When MoBiO4F (space group C2/m) is calculated with r²SCAN, the distance to the next valence band is 0.41 eV.
When Rb3CeSm3Se8 (space group R-3m) is calculated with r²SCAN+rVV10, the distance to the next valence band is 0.00 eV.
When TmNa2SbS4 (space group P2/m) is calculated with r²SCAN, the distance to the next valence band is 1.18 eV.
We ran r²SCAN on MoSeI (space group F-43m) and found that its distance to the next valence band is 0.00 eV.